## monoclinic TlBaPSe4 [P21/m, no. 11]
r²SCAN+rVV10 results
cell volume: 414.4 Å³
number of formula units Z: 2

## cubic Cd3ZnSe4 [P-43m, no. 215]
SevenNet-0 (machine-learned potential) results
cell volume (8 atoms): 226.3 Å³